Crystal; Symmetry; Case; Functional; Remark; Result
BiPd2Te3; P-3m1, #164; -; r²SCAN+rVV10; metallic, and in good metals electrons carry most of the heat; "bulk over shear modulus 2.64; longitudinal sound speed 3.24 km/s; transverse sound speed 1.63 km/s; mean sound speed 1.82 km/s; Debye temperature 185 K; minimum lattice thermal conductivity 0.42 W/(m K)"
Cd3BeTe4; I-42m, #121; positive charge carriers (holes); HSE06 with spin–orbit coupling; -; "highest power factor over relaxation time (300 K) 5.9 ×10¹⁰ W/(m K² s); highest power factor over relaxation time (600 K) 17 ×10¹⁰ W/(m K² s); highest power factor over relaxation time (900 K) 30 ×10¹⁰ W/(m K² s)"
ZrxTi1−xN (x = 0.733); Fm-3m, #225; chemically disordered alloy; r2SCAN; -; "mean nearest neighbour distances (Zr–N) 2.27 Å; mean nearest neighbour distances (Ti–N) 2.21 Å"
aluminum tantalate; Pnc2, #30; -; r2SCAN; -; "hole mass (along c) 0.96 m_e; hole mass (along a) 3.5 m_e; hole mass (along b) 7.6 m_e"